Calculated properties

| crystal | symmetry | method | remark | result |
|---|---|---|---|---|
| PbTi₂ | No. 63 | r2SCAN+SOC | - | volume of the conventional unit cell 227.4 Å³; number of atoms in the cell 12 |
| PdFe₃Co₄ | No. 187 | MACE-MPA-0 (machine-learned potential) | - | volume of the conventional unit cell 96.05 Å³; number of atoms in the cell 8; volume per atom 12.01 Å³ |
| K₄Au₂PBi | No. 38 | HSE | - | volume of the conventional unit cell 524.6 Å³; number of formula units Z 2 |
| Ba6HfO8 | Fm-3m | r²SCAN | - | volume of the conventional unit cell (Z = 4) 1246 Å³ |
| PbF₄ | No. 139 | GGA-PBE | - | volume of the conventional unit cell 171.3 Å³; number of formula units Z 2 |
| Y2Ir3In | R-3m | r²SCAN | - | volume of the conventional unit cell (hexagonal axes) 343.6 Å³; number of formula units Z 3; volume per atom 19.09 Å³ |
| SrGaGeH | P3m1 | PET-OMat-S (machine-learned potential) | - | volume of the conventional unit cell (Z = 1) 78.28 Å³ |
| Ga₄Pd₃CoSr₂ | No. 115 | GGA-PBEsol | doubtful: it relaxed to a cell whose proportions differ from the given one's by over 8% | volume of the conventional unit cell (10 atoms) 189.6 Å³ |
| Ga₅PAs₃Sb | No. 160 | PET-OMat-S+D3(BJ) (machine-learned potential) | - | volume of the conventional unit cell (hexagonal axes) 704.8 Å³; number of formula units Z 3 |
| Ti4TaRh3 | P4/mmm | SG4 | - | volume of the conventional unit cell (8 atoms) 120.7 Å³; volume per atom 15.08 Å³ |
| SrAgAs | P63/mmc | r2SCAN+rVV10 | - | volume of the conventional unit cell 146.6 Å³; number of atoms in the cell 6 |
| AcLi₂NaSb₂ | No. 164 | PET-OMat-S (machine-learned potential) | - | volume of the conventional unit cell 156.4 Å³; number of formula units Z 1 |